DFT results

| Crystal | Space group | Functional | Magnetisation [T] | Spin polarisation at Fermi level [%] |
|---|---|---|---|---|
| Zn15Co | P-6m2 | r²SCAN | 0.048 | -27 |